| Crystal | Symmetry | Theory | Result |
|---|---|---|---|
| Ba4As2S | I-42d | DFT-r2SCAN | ordinary refractive index 2.714; n_c 2.773 |
| Ba5As2O2 | Ima2, no. 46 | DFT-r2SCAN | n_a 2.531; refractive index for polarisation parallel to the b-axis 2.599; n_c 2.552 |
| ZrHfSeS5 | Pm, no. 6 | r2SCAN and r2SCAN+rVV10 | RI for light linearly polarised in the direction θ = 3° (from z), φ = 180° (from x) 2.331; refractive index for polarisation parallel to the b-axis 2.881; RI for light linearly polarised in the direction θ = 87° (from z), φ = 0° (from x) 2.893 |
| CdAg2SiSe2S2 | C2, no. 5 | DFT-r2SCAN | RI for light linearly polarised in the direction θ = 53° (from z), φ = 180° (from x) 2.524; refractive index for polarisation parallel to the b-axis 2.531; RI for light linearly polarised in the direction θ = 37° (from z), φ = 0° (from x) 2.578 |
| ZnK2Br4 | P2_1, no. 4 | DFT-r2SCAN | RI for light linearly polarised in the direction θ = 28° (from z), φ = 180° (from x) 1.671; RI for light linearly polarised in the direction θ = 62° (from z), φ = 0° (from x) 1.673; refractive index for polarisation parallel to the b-axis 1.679 |